Calculated properties

Formula; Symmetry; Functional; Remark; Result
LaSbS3; Pnma; r2SCAN+rVV10; -; total magnetic moment 0.00 μB per formula unit
LiMg6MnO8; P4/mmm; HSE; -; net magnetic moment 4.0 μB/formula unit
BaIrSiO6; P312; r2SCAN+rVV10; another spin order may be lower; total magnetic moment 2.95 μB/formula unit
Mo2In; P-3m1; r²SCAN; -; total magnetic moment 0.00 μB per formula unit
tungsten dioxydiiodide (WO2I2); I4/mmm; GGA-PBE; -; magnetic moment 0.00 μB per formula unit
KLi2Ba3Cu2Po2Te6; Cmm2; r²SCAN; -; magnetic moment 0.00 μB per formula unit
Y2InSn3; Cmmm; optB86b-vdW; -; magnetic moment 0.00 μB/formula unit
HfMoSb4; Cm; HSE; -; net magnetic moment 0.00 μB per formula unit
hafnium oxide (HfO2); P-3m1; r2SCAN+rVV10; -; net magnetic moment 0.00 μB/formula unit
YNiP; P6_3/mmc; GGA-PBE; -; net magnetic moment 0.00 μB per formula unit
FeRuVO6; P4_2nm; r²SCAN; another spin order may be lower; total magnetic moment per formula unit 7.89 μB
CuRuF7; Imma; r2SCAN+U; -; magnetic moment 0.00 μB/formula unit
VHf2Se6; P-3m1; LDA; another spin order may be lower; net moment per formula unit 1.08 μB
Mn2CoAl3; C2/m; r²SCAN; -; net magnetic moment 0.00 μB per formula unit
Sr3IrO6; Fm-3m; vdW-DF-C09; another spin order may be lower; net moment 1.93 μB/formula unit
Li3Au; Fm-3m; r²SCAN; -; total spin moment 0.00 μB/formula unit
Pb3GeS4; Pm; r²SCAN; -; net magnetic moment 0.00 μB per formula unit
EuH2; Pnma; r²SCAN; -; magnetic moment 7.00 μB/formula unit
GdCoC4; Cmmm; r²SCAN; the magnetic order is undecided; total magnetic moment 7.03 μB/formula unit
MgYCo2Cu2; Imm2; r2SCAN+SOC; another spin order may be lower; magnetic moment per formula unit 1.84 μB
CaCu5-type lanthanum pentanickel; -; GGA-PBEsol; the magnetic order is undecided; magnetic moment per formula unit 1.29 μB
Ba15CuW7ReO40; Cm; HSE; -; magnetic moment per formula unit 0.00 μB
La2FeSbO7; Imma; r2SCAN+U; -; total magnetic moment per formula unit 0.00 μB
BaCaSb; I4/mmm; GGA-PBE; -; net magnetic moment 0.00 μB per formula unit